## Mg2(PO4)Cl in #33
DFT-r2SCAN results
D_calc: 2.85 g/cm3
formation energy with respect to competing phases: 3 meV atom⁻¹
energy of cohesion: 5.16 eV per atom

## RaPt2O4 in #62
DFT-r2SCAN results
D_calc: 9.81 g/cm3
formation energy with respect to competing phases: 40 meV atom⁻¹
energy of cohesion: 4.75 eV per atom

## MnFe3Co2 in P-3m1
DFT-r2SCAN results
D_calc: 8.05 g/cm3
energy of cohesion: 4.55 eV per atom
N(EF): 0.65 per eV per atom

## LaAc3Fe4O12 in #137
r2SCAN+U results
D_calc: 8.15 g/cm3

## cesium silver bismuth chloride double perovskite
vdW-DF3-opt2 results
D_calc: 4.28 g/cm3
formation energy with respect to competing phases: -14 meV atom⁻¹

## NaCrF3 perovskite
r2SCAN+rVV10 results
D_calc: 3.52 g/cm3
formation energy with respect to competing phases: 89 meV atom⁻¹
energy of cohesion: 4.34 eV per atom

## Tl2WCl6 in I4/mmm
r2SCAN+rVV10 results
D_calc: 5.73 g/cm3
formation energy with respect to competing phases: -32 meV atom⁻¹
energy of cohesion: 3.54 eV per atom

## CdMnOF2 in #9
r2SCAN+U results
D_calc: 5.49 g/cm3

## CsHgCl3 in P3121
r2SCAN+rVV10 results
D_calc: 4.74 g/cm3
formation energy with respect to competing phases: -9 meV atom⁻¹
energy of cohesion: 2.59 eV per atom

## antiperovskite La3InN in Pm-3m
DFT-r2SCAN results
D_calc: 6.67 g/cm3
formation energy with respect to competing phases: -80 meV atom⁻¹
energy of cohesion: 4.83 eV per atom
N(EF): 0.44 per eV per atom
experimental value: density = 6.821 g/cm³ (cubic, calculated from X-ray lattice parameter)

## La2FeSb4 in #115
DFT-r2SCAN results
D_calc: 6.81 g/cm3
formation energy with respect to competing phases: 61 meV atom⁻¹
energy of cohesion: 4.07 eV per atom
N(EF): 0.63 per eV per atom

## full-Heusler Ru2TiSi
r2SCAN+rVV10 results
D_calc: 8.78 g/cm3
energy of cohesion: 6.76 eV per atom

## Bi3Ga2Te3Cl9 in #156
r2SCAN+D4 results
D_calc: 4.29 g/cm3
formation energy with respect to competing phases: 142 meV atom⁻¹

## AgO2 in #58
DFT-r2SCAN results
D_calc: 6.18 g/cm3
energy of cohesion: 2.83 eV per atom
N(EF): 0.49 per eV per atom

## CuPN2 in #166
DFT-r2SCAN results
D_calc: 5.69 g/cm3
formation energy with respect to competing phases: 163 meV atom⁻¹
energy of cohesion: 4.33 eV per atom

## KSb in #14
DFT-r2SCAN results
D_calc: 3.46 g/cm3
formation energy with respect to competing phases: -40 meV atom⁻¹
energy of cohesion: 2.28 eV per atom
experimental value: density = 3.52 g/cm³ (X-ray)

## RbCuFeF7 in #7
r2SCAN+U results
D_calc: 4.05 g/cm3
formation energy with respect to competing phases: -5 meV atom⁻¹

## hafnium in #225
DFT-PBEsol results
D_calc: 13.73 g/cm3
average nearest-neighbour interatomic distance: 3.126 angstrom
a-axis lattice constant: 4.420 angstrom
avg. NN distance at the Hf site (12 neighbors): 3.126 angstrom
experimental value: Hf (hexagonal, P63/mmc): density = 13.31 g/cm³ (298 K)

## perovskite BaZrS3 in Pnma
DFT-r2SCAN results
D_calc: 4.35 g/cm3
formation energy with respect to competing phases: -25 meV atom⁻¹
energy of cohesion: 5.46 eV per atom

## ScMgNiSb2 in #160
DFT-r2SCAN results
D_calc: 5.74 g/cm3
formation energy with respect to competing phases: 91 meV atom⁻¹
energy of cohesion: 3.77 eV per atom
N(EF): 0.40 per eV per atom

## H2Cl2O5 in #36
r2SCAN+D4 results
D_calc: 2.06 g/cm3

## K2LiCuF6 in #225
DFT-r2SCAN results
D_calc: 3.54 g/cm3
formation energy with respect to competing phases: -40 meV atom⁻¹
energy of cohesion: 3.88 eV per atom

## Nd3CuAl5 in #174, no spin
DFT-r2SCAN results
D_calc: 5.27 g/cm3
N(EF): 0.614 per eV per atom

## SrGe2O in P63mc
DFT-r2SCAN results
D_calc: 4.88 g/cm3
formation energy with respect to competing phases: 62 meV atom⁻¹
energy of cohesion: 4.52 eV per atom

## Rb2Mn3O4 in #15
DFT-r2SCAN results
D_calc: 4.67 g/cm3
energy of cohesion: 4.25 eV per atom

## Cs2PbS3 in #63
r2SCAN+rVV10 results
D_calc: 4.53 g/cm3
formation energy with respect to competing phases: 90 meV atom⁻¹
energy of cohesion: 3.23 eV per atom

## tarbuttite (zinc hydroxyphosphate)
DFT-r2SCAN results
D_calc: 4.15 g/cm3
formation energy with respect to competing phases: -17 meV atom⁻¹
energy of cohesion: 4.46 eV per atom
experimental value: density = 4.14 g/cm³ (tarbuttite)

## PdRuAs2Se2 in P21/c
r2SCAN+rVV10 results
D_calc: 7.98 g/cm3
energy of cohesion: 4.19 eV per atom
N(EF): 0.094 per eV per atom

## Li5Fe4O8 in #1
DFT-r2SCAN results
D_calc: 3.59 g/cm3
energy of cohesion: 4.73 eV per atom

## calcium metatantalate in #36
DFT-r2SCAN results
D_calc: 7.28 g/cm3
formation energy with respect to competing phases: 38 meV atom⁻¹
energy of cohesion: 7.15 eV per atom

## Zr3Te3S2 in R-3m
DFT-r2SCAN results
D_calc: 5.61 g/cm3
formation energy with respect to competing phases: 56 meV atom⁻¹
energy of cohesion: 5.08 eV per atom
N(EF): 0.25 per eV per atom

## B11 ZrAg
DFT-r2SCAN results
D_calc: 8.26 g/cm3
formation energy with respect to competing phases: -27 meV atom⁻¹
energy of cohesion: 4.40 eV per atom
N(EF): 0.55 per eV per atom